Computed values

According to r2SCAN, Y6CoS5 (space group C2/m) has a formation energy of -1.9 eV per atom.
According to r2SCAN+rVV10, HoCCl6 (space group P2/m) has a formation energy of -1.4 eV per atom.
According to r2SCAN, Al5P2As3 (space group C2) has a formation energy of -0.7 eV per atom.
At the r2SCAN level, Ag5GaAl2 (space group Pbam) shows a formation energy of 0.0 eV per atom.
According to r2SCAN+rVV10, VAuAl (space group P6_3/mmc) (remark: not the ground state; doubtful: it includes the strain energy of another functional's geometry) has a formation energy of -0.4 eV per atom.
According to r2SCAN, Sr2Pd3Sn4 (space group Fmmm) has a formation energy of -0.6 eV per atom.
According to PET-MAD-S 1.6 (machine-learned potential), TiPtAuLi (space group I-4m2) has a formation energy of -0.6 eV per atom.
According to r2SCAN, Ba9Mg4H (space group I4/m) has a formation energy of -0.1 eV per atom.
At the r2SCAN+rVV10 level, Cs3Nb2Se11 (space group P2_1/c) shows a formation energy of -0.9 eV per atom.
At the PET-OMat-S (machine-learned potential) level, Tb3ZrP4 (space group Cmmm) shows a formation energy of -1.6 eV per atom.
At the r2SCAN+rVV10 level, CePaTe4 (space group Imm2) shows a formation energy of -1.3 eV per atom.
At the r2SCAN+U level, CeTiO4 (space group I4_1/a) shows a formation energy of -3.5 eV per atom.
At the r2SCAN level, Ba2Ga3Al5 (space group Ibam) shows a formation energy of -0.4 eV per atom.
At the PBEsol level, Rh5Pt3 (space group I-4m2) shows a formation energy of 0.0 eV per atom.
At the r2SCAN level, Ag2SiS3 (space group C2/c) shows a formation energy of -0.4 eV per atom.
According to r2SCAN, CrCoGe (space group Pnma) has a formation energy of -0.1 eV per atom.
According to r2SCAN, a chemically disordered alloy of Sr0.5Ca0.5WO4 (space group I4_1/a) has a formation energy of -2.9 eV per atom.
At the r2SCAN level, Sc2Pd9Bi (space group P4/mmm) shows a formation energy of -0.7 eV per atom.
At the r2SCAN+rVV10 level, HfZrCCl2 (space group P3m1) shows a formation energy of -1.8 eV per atom.
According to r2SCAN, Cs2Mg(H2P2O7)2·2H2O (space group P-1) has a formation energy of -2.0 eV per atom.
According to r2SCAN, Pd3Au2Sn8 (space group Cmmm) has a formation energy of -0.1 eV per atom.
According to r2SCAN, LaPdSn3 (space group Cmmm) has a formation energy of -0.7 eV per atom.
According to r2SCAN, K3Cu2HgF9 (space group P-3m1) has a formation energy of -2.3 eV per atom.
At the r2SCAN level, Sc4NbS8 (space group R-3m) shows a formation energy of -1.8 eV per atom.
According to r2SCAN, MoMnGaC (space group P63mc) has a formation energy of -0.1 eV per atom.
According to r2SCAN, Ti2IrAu (space group P4/mmm) has a formation energy of -0.7 eV per atom.
According to r2SCAN+rVV10, SrLuCuTe3 (space group Cmcm) has a formation energy of -1.4 eV per atom.
According to HSE06, EuNiGa6 (space group P4/mmm) has a formation energy of -0.4 eV per atom.
At the r2SCAN level, CeHTe (space group P-6m2) shows a formation energy of -1.4 eV per atom.
According to r2SCAN, Zr3Ni4Ge2Si2 (space group Immm) has a formation energy of -0.9 eV per atom.
At the MACE-MPA-0 (machine-learned potential) level, USbSe (space group P4/nmm) shows a formation energy of -0.8 eV per atom.
At the r2SCAN level, Sr3Ce2O6 (space group C2/m) shows a formation energy of -3.2 eV per atom.